Computed values

Crystal & Symmetry & Case & Functional & Remark & Result \\
\hline
LaAlY2Ag4 & No. 123 & 1/1 superlattice & PET-OMat-S (machine-learned potential) & - & GH 10.88 GPa; E_VRH 30.75 GPa; Poisson's ratio (Voigt–Reuss–Hill average) 0.413; polycrystalline longitudinal sound velocity 3.249 km/s; transverse wave speed cT in a polycrystalline solid 1.250 km/s; Debye temperature from elastic constants 148.2 K \\
La4Si2O7Se3 & I41/amd & Se on Si's site, in the growth that favours it most & r²SCAN with HSE06 band edges & - & ΔEf(q = +2) with the Fermi energy at the VBM 6.04 eV; ΔEf(q = 0) with the Fermi energy at the VBM 5.26 eV; ΔEf(q = -1) with the Fermi energy at the VBM 6.71 eV; ΔEf(q = -2) with the Fermi energy at the VBM 7.58 eV; ΔEf(q = -3) with the Fermi energy at the VBM 9.67 eV; ΔEf(q = -4) with the Fermi energy at the VBM 11.45 eV \\
Rh3In & Pmmn & (100) surface, 9.0 Å film & DFT-r2SCAN & - & work function φ 4.75 eV \\
PuFeH4 & No. 63 & - & DFT-r2SCAN & - & D(EF) with spin-orbit interaction 0.09 per eV per atom \\
Sc2TiCo5B2 & No. 127 & - & r²SCAN+rVV10, from the optical spectrum & - & free-carrier plasma frequency ωp 2.50 eV \\
K2TiO3 & Cmcm & - & DFT-r2SCAN & - & stiffness coefficient c44 37.3 GPa; stiffness coefficient c55 10.6 GPa; stiffness coefficient c66 24.7 GPa \\
SrBe4O5 & No. 5 & - & DFT-HSE06 & - & calculated smallest direct gap 6.12 eV \\
Cu2ZnSiTe2S2 & No. 42 & - & r²SCAN+rVV10 & - & net spin moment 0.00 μB per atom \\
ScZnCrO4 & No. 74 & neutral Zn monovacancy, 28 atoms/cell & SOGGA & - & total spin moment ms of the cell 0.003 μB; maximum local spin moment 2.266 μB \\
Cs2PbMnF6 & No. 225 & - & r²SCAN+U & - & electron effective mass 2.70 m0 \\
orthorhombic hafnium disilicide (010)/trigonal germanium dioxide (10-11) interface & - & - & r²SCAN+rVV10 & - & shortest distance across the interface 2.14 angstrom \\
LiTlInCl6 & No. 149 & - & DFT-HSE06 & - & calculated smallest direct gap 0.82 eV \\
LiBaLaTeO6 & No. 146 & - & DFT-HSE06 & - & calculated smallest direct gap 5.46 eV; calculated Eg (with SOC) 5.32 eV \\
Ba3PtS2 & No. 71 & at T = 300 K & r²SCAN+rVV10 & - & third- to second-order force ratio F3/F2 in percent at classical thermal displacements 20; four-phonon percentage of the total scattering rate of heat-carrying phonons 9; percentage of κ_lat carried by phonon coherences 2 \\
Rh(111) on HfO2(210) (polar orthorhombic hafnia structure) & - & - & r²SCAN+rVV10 & this method failed a lab check: a work of adhesion's change between two substrates & ideal work of separation (W_sep) 1.46 J/m2; work of adhesion (capped at twice the metal surface energy) 1.46 J/m2; Young's contact angle 117 degrees \\
CaCo2SiP & No. 107 & - & DFT-r2SCAN & - & electronic density of states at the Fermi level N(EF) 0.47 per eV per atom \\